First-principles data

DFT-HSE06 run on Y8(CN2)3N6 [P-31m, #162] finished: mass density = 4.44 g/cc, formation energy with respect to competing phases = 82 meV atom⁻¹
DFT-r2SCAN run on amorphous Fe39B25Co21Y15 (remark: a learned potential made the glass) finished: ρ = 6.50 g/cc
DFT-r2SCAN run on Sr2ZnTiS5 [Cmc21] finished: mass density = 3.76 g/cc
DFT-r2SCAN run on Sc2Fe3Ru [P63/mmc, #194] finished: mass density = 6.56 g/cc, formation energy with respect to competing phases = 21 meV atom⁻¹, cohesive energy = 4.98 eV/atom, Fermi-level density of states = 0.44 per eV per atom
r2SCAN+U run on B8 MnO finished: mass density = 5.45 g/cc [observed: MnO (manganosite, Fm-3m): density 5.36 g/cm³]
r2SCAN+U run on CaLaFeSnO6 [Pc, #7] finished: mass density = 6.01 g/cc, formation energy with respect to competing phases = 30 meV atom⁻¹
DFT-r2SCAN run on RhSn3 [Cmce, #64] finished: mass density = 8.71 g/cc, formation energy with respect to competing phases = 37 meV atom⁻¹, cohesive energy = 4.07 eV/atom, Fermi-level density of states = 0.29 per eV per atom
r2SCAN+rVV10 run on La5RhIn2 [Pbam, #55] finished: mass density = 6.75 g/cc, formation energy with respect to competing phases = 21 meV atom⁻¹, cohesive energy = 4.60 eV/atom, Fermi-level density of states = 0.88 per eV per atom
r2SCAN+rVV10 run on glassy Si31As19Se37Te13 (remark: a learned potential made the glass) finished: ρ = 3.76 g/cc
r2SCAN+rVV10 run on glassy 81.7SnO2-18.3Al2O3 (mol%) (remark: a learned potential made the glass) finished: ρ = 5.857 g/cc, elastic modulus (E) = 148.898 GPa, ⟨CN_cation⟩ = 5.582, mean bond distance = 2.005 Å, formation energy relative to the pure elements = -2.130 eV/atom
r2SCAN+rVV10 run on glassy 61.7La2O3-26.1TiO2-12.2Y2O3 (mol%) (remark: a learned potential made the glass) finished: ρ = 5.79 g/cc
r2SCAN+rVV10 run on amorphous B60Al27Ge8P5 oxide (remark: a learned potential made the glass) finished: ρ = 2.388 g/cc, elastic modulus (E) = 52.137 GPa, ⟨CN_cation⟩ = 3.530, mean bond distance = 1.548 Å, formation energy relative to the pure elements = -2.591 eV/atom
DFT-HSE06 run on HgCd3Ta4O14 [Pmna, #53] finished: mass density = 8.74 g/cc, formation energy with respect to competing phases = -3 meV atom⁻¹
DFT-r2SCAN run on Au2InSn2Si3 [C2/m, #12] finished: mass density = 7.65 g/cc, formation energy with respect to competing phases = 59 meV atom⁻¹, cohesive energy = 3.77 eV/atom, Fermi-level density of states = 0.22 per eV per atom
DFT-r2SCAN run on perovskite-type Sc3InB finished: mass density = 4.22 g/cc, formation energy with respect to competing phases = 83 meV atom⁻¹, cohesive energy = 4.62 eV/atom, Fermi-level density of states = 0.83 per eV per atom
DFT-r2SCAN run on Ba8Hf7TiO24 [Pm-3m, #221] finished: mass density = 8.04 g/cc, formation energy with respect to competing phases = 6 meV atom⁻¹, cohesive energy = 6.96 eV/atom